Simulation summary

Q: What does DFT (PBE) give for Al2NAs (P3m1)?
A: The cell volume V is 65.29 Å³ and the number of formula units Z is 1.

Task: estimate the DFT (r2SCAN) result for tetragonal tungsten bronze Ba3Ta5O15.
Answer: cell volume V 635.7 Å³ and number of formula units Z 2

Q: What does r2SCAN+rVV10 give for Lu3BC3 (P4/mmm)?
A: The cell volume V is 95.97 Å³, the number of atoms in the cell is 7 and the volume per atom is 13.71 Å³.

Q: What does PET-OMat-S (machine-learned potential) give for LaRu2Ge2 (I4/mmm)?
A: The cell volume V (10 atoms) is 190.8 Å³ and the volume per atom is 19.08 Å³.

Q: What does DFT (r2SCAN) give for B10N8AsP (C222)?
A: The cell volume V (Z = 2) is 282.3 Å³.

Task: estimate the DFT (r2SCAN) result for Co2Ag3Al3 (P4/mmm) (remark: doubtful).
Answer: cell volume V (8 atoms) 115.6 Å³

Task: estimate the SevenNet-l3i5 (machine-learned potential) result for tetragonal Ruddlesden-Popper Sr3Hf2O7 (I4/mmm).
Answer: cell volume V (24 atoms) 359.4 Å³ and volume per atom 14.98 Å³

Q: What does optB88-vdW give for TiTaSe2Te2 (Pm) (remark: doubtful: it relaxed to a cell whose proportions differ from the given one's by over 8%)?
A: The cell volume V (6 atoms) is 156.9 Å³.